PBE predicts that Ga2BP3 in Pm, #6 has a volume of the conventional unit cell (Z = 2) of 209.8 Å³ and a volume per atom of 17.48 Å³.
MACE-MPA-0 (machine-learned potential) predicts that WGe in P4/nmm, #129 has a unit cell volume (Z = 2) of 61.25 Å³ and a volume per atom of 15.31 Å³.
MACE-MPA-0 (machine-learned potential) gives PdAu3In in Cmcm, #63 a cell volume V of 362.5 Å³, a number of atoms in the cell of 20 and a volume per atom of 18.12 Å³.
PBEsol predicts that LaZrTe3 in C2/m has a volume of the conventional unit cell (Z = 4) of 593.5 Å³.
r2SCANh predicts that Zn16Hf7MoO32 in C2/m has a conventional cell volume of 1412 Å³ and a number of atoms in the cell of 112.
r²SCAN gives Y4SiSe3 in I4/mmm, #139 a cell volume of 388.6 Å³ and a number of formula units Z of 2.
HSE06 gives LiCu2VS4 in P-42m, #111 a conventional cell volume (Z = 1) of 176.8 Å³.
HSE06 gives HfNiSi in P4/nmm a unit cell volume (6 atoms) of 88.37 Å³.
r²SCAN predicts that ZnGa2P4 in C2 has a conventional cell volume of 2211 Å³ and a number of atoms in the cell of 112.
r²SCAN gives CrMoB2 in Amm2, #38 a conventional cell volume of 74.72 Å³ and a number of atoms in the cell of 8.
r²SCAN predicts that ZrNi2Pt in I4/mmm has a cell volume (8 atoms) of 112.7 Å³.
r²SCAN predicts that TlCu5Se3 in P42/mnm, #136 has a conventional cell volume of 650.9 Å³ and a number of formula units Z of 4.
r²SCAN gives Ga2ScInO6 in R3, #146 a cell volume V (hexagonal axes, Z = 3) of 326.5 Å³.
PET-OMat-S (machine-learned potential) predicts that LuNi2B2C in I4/mmm, #139 has a volume of the conventional unit cell of 126.3 Å³, a number of formula units Z of 2 and a volume per atom of 10.53 Å³.
BEEF-vdW predicts that Pd3Sn in Fm-3m, #225 has a conventional cell volume of 270.5 Å³ and a number of formula units Z of 4.
PBEsol predicts that Sc2IrNi2Pt in P-1, #2 has a cell volume V of 89.25 Å³ and a number of atoms in the cell of 6.
EAM (force field) predicts that hexagonal close-packed Zr has a unit cell volume of 46.84 Å³ and a number of atoms in the cell of 2.
r²SCAN predicts that Ni2AgCu2Al5 in C2/m, #12 has a conventional cell volume of 279.1 Å³, a number of atoms in the cell of 20 and a volume per atom of 13.95 Å³.
PBEsol gives Ge3Se4 in Pbam, #55 a cell volume (Z = 2) of 330.6 Å³.
HSE06 gives RhAs2 in P21/c, #14 a unit cell volume of 205.4 Å³ and a number of formula units Z of 4.
r2SCAN+rVV10 gives CuGaTe2 in Pna21, #33 a volume of the unit cell of 430.4 Å³ and a number of formula units Z of 4.
LDA predicts that Y2O2Se in I4/mmm has a unit cell volume (10 atoms) of 166.9 Å³.
r²SCAN gives Mg3Ir2Si in Fd-3m, #227 a unit cell volume of 1553 Å³ and a number of formula units Z of 16.
r²SCAN gives BaHfSiO5 in C2/c, #15 a conventional cell volume (32 atoms) of 455.0 Å³.
r²SCAN gives CuHg2Se3 in Imm2, #44 a cell volume V (Z = 2) of 310.4 Å³.
BEEF-vdW predicts that TaNb2 in P4/mmm, #123 has a unit cell volume of 109.5 Å³, a number of atoms in the cell of 6 and a volume per atom of 18.24 Å³.
r²SCAN gives HfTa8Nb2 in C2/m, #12 a conventional cell volume of 404.6 Å³, a number of formula units Z of 2 and a volume per atom of 18.39 Å³.
HSE06 predicts that Hf2Ru in P-3m1, #164 has a volume of the unit cell of 110.2 Å³ and a number of atoms in the cell of 6.
HSE06 predicts that NpCl3 in P63/m, #176 has a unit cell volume (8 atoms) of 205.9 Å³.
LDA gives A15 Nb3Ga in Pm-3n a cell volume of 130.8 Å³ and a number of formula units Z of 2.
r²SCAN gives AgCuS in Fddd, #70 a conventional cell volume of 901.9 Å³, a number of formula units Z of 16 and a volume per atom of 18.79 Å³.
r²SCAN predicts that AgCuCdSiTe4 in I-4 has a volume of the conventional unit cell (16 atoms) of 475.5 Å³.